Calculated properties

According to PBEsol+SOC, HfTi2O (space group No. 65) has an intraband plasma frequency Ω_p of 3.6 eV, an rms Fermi velocity √⟨v_F²⟩ of 0.39 ×10⁶ m/s, a logarithmic average phonon frequency ω_log of 24 meV, a coupling-weighted RMS phonon energy of 30 meV, a λ⟨ω²⟩ of 220 meV² and a phonon energy at 50% of the integrated e-ph coupling strength λ of 26 meV.
At the r2SCAN level, BaMgGa2 (space group No. 11) shows a Mg NQCC (absolute value) of 7.98 MHz, a Mg NQR frequency ν_NQR (highest line) of 2.23 MHz, a main component V_zz of the EFG tensor at Ga of -5.77 ×10²¹ V/m², a Ga quadrupolar asymmetry parameter η_Q of 0.56, a Ga NQCC (absolute value) of 23.9 MHz and a Ga NQR frequency ν_NQR (highest line) of 12.5 MHz.
At the r2SCAN level, Ru3Al2Ge (space group No. 65) shows an absorption cross section per unit volume of a small sphere in water from 400 to 700 nm of 14 μm²/μm³ and an absorption cross section per unit volume of a small sphere in water from 700 to 1350 nm of 14 μm²/μm³.
According to r2SCAN shifted to the HSE06 gap+SOC, Bi2IrS4Br (space group No. 12) has a computed offset of the absorption onset above the band gap of 0.52 eV, a threshold energy for direct absorption of 10 per micrometer of 2.03 eV, a direct absorption coefficient at 589 nm of 13 per μm and an ideal solar cell efficiency η (thickness L = 0.5 μm, direct absorption) of 16.8 %.
At the r2SCAN level, Hf2Ni2Zn3 (space group No. 12) shows a N(E_F) with SOC of 0.52 per eV per atom and a cohesive energy including spin-orbit coupling of 4.05 eV/atom.
According to r2SCAN, amorphous H37C35B28 at 2.288 g/cm³ (remark: a learned potential made the glass) has a static relative permittivity of 8.159.
According to HSE06, the (010) surface of MgLa2Pt2Al3 (space group Cm) (8.7 Å film) has a WF of 3.76 eV.
According to r2SCAN+rVV10, Ba2Sc2Bi2S (space group I4/mmm) has a Fermi-level density of states of 0.92 per eV per atom.
According to r2SCAN+rVV10, C8H4Cu3N7 (space group C2/c) has a formation enthalpy of 0.15 eV/atom.
According to r2SCAN, Y3WO6(BO3) (space group P63) has a vibrational Helmholtz free energy at 50 K of 78 meV/atom, a vibrational Helmholtz free energy at 100 K of 76 meV/atom, a vibrational Helmholtz free energy at 200 K of 68 meV/atom, a vibrational Helmholtz free energy at 298 K of 52 meV/atom, a vibrational Helmholtz free energy at 600 K of -29 meV/atom and a vibrational Helmholtz free energy at 1000 K of -190 meV/atom.
At the r2SCAN level, PbReO4Cl (space group No. 12) shows an E_g (r2SCAN, no SOC) of 3.32 eV.
According to r2SCAN+rVV10, CoPdSe4 (space group No. 10) has a 11 component of the elastic stiffness tensor in Voigt notation of 69.2 GPa, a 12 component of the elastic stiffness tensor in Voigt notation of 38.4 GPa, a 13 component of the elastic stiffness tensor in Voigt notation of 45.5 GPa, a 22 component of the elastic stiffness tensor in Voigt notation of 153 GPa, a 23 component of the elastic stiffness tensor in Voigt notation of 55.9 GPa and a 33 component of the elastic stiffness tensor in Voigt notation of 179 GPa.
At the r2SCAN level, Co4Ga3Ge (space group No. 123) shows a density of 9.16 g/cm³, an E_compound − E_competing phases of 52 meV/atom, an E_coh per atom of 4.03 eV/atom and a D(E_F) of 0.34 per eV per atom.
According to PBEsol, Be4Zn4S5Se3 (space group No. 160) has a directionally averaged hole effective mass (harmonic mean) of 0.478 m0, a G_VRH of 41.75 GPa, a VRH Young's modulus of 106.7 GPa, a C11 of 135.2 GPa and a C12 of 53.90 GPa.
At the r2SCAN level, HfZrTi2N4 (space group P2/m) shows an average Bader charge of Hf of 2.11 e, an average Bader charge of Zr of 1.99 e, an average Bader charge of Ti of 1.79 e and an average Bader charge of N of -1.92 e.
According to r2SCAN, Pt2GaSi (space group P21/m) has a B_0 of 171 GPa.
According to r2SCAN+rVV10, CuScTe (space group No. 129) has an atomic volume of 20.8 Å^3/atom.
At the r2SCAN+D3(BJ) level, a neutral Sr vacancy (site 1 of 2) in Sr4MoAlO8 (space group Cmmm) (28-atom cell, from the pure elements) (remark: doubtful: it includes the strain energy of another functional's geometry) shows an E_f of 4.79 eV.
At the r2SCAN level, V3Ag (space group No. 223) (remark: doubtful) shows a wavenumber of the lowest-lying optical phonon at the Brillouin zone centre (negative if imaginary) of 112.0 cm⁻¹.
According to r2SCAN+rVV10, Ag2SnBi (space group No. 57) has an orbital-resolved DOS at E_F for Ag 4d (eV⁻¹ per Ag atom) of 0.056, an orbital-resolved DOS at E_F for Sn 5s (eV⁻¹ per Sn atom) of 0.064, an orbital-resolved DOS at E_F for Sn 5p (eV⁻¹ per Sn atom) of 0.52, an orbital-resolved DOS at E_F for Bi 6s (eV⁻¹ per Bi atom) of 0.025 and an orbital-resolved DOS at E_F for Bi 6p (eV⁻¹ per Bi atom) of 0.52.
At the r2SCAN+SOC level, holes in the valence band of ordered GeSe0.5S0.5 (space group No. 26) (remark: The undoped crystal's own electrons and holes change the coefficient by 10 μV/K or more up to 10¹⁸ per cm³ at 900 K, and the second set's often at heavier doping and lower temperature too. Those values hang on the gap, and on giving electrons and holes the same relaxation time. r2SCAN usually makes a gap too narrow. HSE06 gives these bands a gap of 1.51 eV) shows a Seebeck coefficient α for a doping density of 1e+18/cm³ at 300 K of 576 μV K⁻¹, a Seebeck coefficient α for a doping density of 1e+19/cm³ at 300 K of 379 μV K⁻¹, a Seebeck coefficient α for a doping density of 1e+20/cm³ at 300 K of 193 μV K⁻¹ and a Seebeck coefficient α for a doping density of 1e+21/cm³ at 300 K of 66 μV K⁻¹.
According to r2SCAN, MgAg6In (space group No. 38) has a 44 component of the elastic stiffness tensor in Voigt notation of 11.5 GPa, a 55 component of the elastic stiffness tensor in Voigt notation of 23.5 GPa and a 66 component of the elastic stiffness tensor in Voigt notation of 17.6 GPa.
According to HSE06, a F substitutional on Se in La3CuSnSe7 (space group No. 173) (6c (0.1, 0.25, 0.47)) (remark: further charges may be stable) has a (+/−) transition level above the valence band of 1.89 eV and a (+/−) transition level below the conduction band of 0.29 eV.
According to r2SCAN, CeOs2B2 (space group No. 70) has a formation enthalpy of -0.54 eV/atom.
According to r2SCAN, CaAg4Ge2 (space group No. 65) has a NN Ge–Ge separation of 2.41 Å, an Ag–Ge nearest-neighbor distance of 2.62 Å and a Ca–Ge nearest-neighbor distance of 3.28 Å.
According to r2SCAN, NdTm3S6 (space group No. 11) (remark: 4f levels left out) has an energy above hull (E_hull) of 0.0 meV/atom and a density of 6.12 g/cm³.
At the r2SCAN+U+rVV10 level, CH7ClCuN2O6 (space group No. 62) shows a main component V_zz of the EFG tensor at N of -4.47 ×10²¹ V/m², a N quadrupolar asymmetry parameter η_Q of 0.05, a N NQCC (absolute value) of 2.21 MHz, a N NQR frequency ν_NQR (highest line) of 1.68 MHz, a main component V_zz of the EFG tensor at Cl of 0.44 ×10²¹ V/m² and a Cl quadrupolar asymmetry parameter η_Q of 0.96.
According to r2SCAN+rVV10 with HSE06 band edges, a P substitutional on Si in AgAlSiSe4 (space group No. 82) has a zero-phonon line energy E_ZPL for capture of a hole by the defect with charge 0 of 1.56 eV, a reorganization energy for hole capture by the q = 0 defect of 0.44 eV, an average vibrational quantum for hole capture by a center of charge 0 of 25 meV, a lower limit on the Huang–Rhys factor for hole capture by a center of charge 0 of 17.5, a classical barrier for nonradiative hole capture in charge state 0 of 0.73 eV and a PL peak position for radiative hole capture by the 0 charge state of 1.12 eV.
According to HSE06, F on Se's site in CaGa2Se4 (space group I422) (remark: further charges may be stable) has a (+/−) transition level above the valence band of 1.75 eV and a (+/−) transition level below the conduction band of 0.87 eV.
According to PBEsol, WTi3O8 (space group No. 71) (+2.4% equibiaxial strain in (001)) (remark: doubtful) has an atomic volume of 11.0 Å^3/atom.
According to PBEsol, the (010) surface of CsTl4I5 (space group No. 71) (t_film = 10.6 Å) has a surface energy of 0.08 J/m².
According to r2SCAN, Na6O(PO4)Cl (space group No. 216) has an average Bader charge of Na of 0.87 e, an average Bader charge of P of 3.85 e, an average Bader charge of O of -1.62 e and an average Bader charge of Cl of -0.92 e.